Simulation summary

Hf2ZnN (P6_3/mmc) by RPBE => adsorption energy of C by RPBE 1.47 eV, adsorption energy of O by RPBE -2.95 eV, adsorption energy of C less that of O by RPBE 4.42 eV
NiPt2Sn6 (Immm), (101) facet by RPBE => adsorption energy of C by RPBE 3.99 eV, adsorption energy of CH3 by RPBE 0.91 eV, adsorption energy of C less that of CH3 by RPBE 3.08 eV